Simulation summary

## SiGe (P63/mmc)
PBE results
conventional cell volume: 73.48 Å³
number of atoms in the cell: 4

## Ga3In2SbAs4 (No. 160)
r²SCAN results
conventional cell volume (hexagonal axes): 789.3 Å³
number of formula units Z: 3

## PdBa2PoO6 (No. 225)
r²SCAN results
cell volume: 589.6 Å³
number of atoms in the cell: 40

## ZrHfO4 (R-3m)
LDA results
unit cell volume (hexagonal axes): 188.4 Å³
number of formula units Z: 3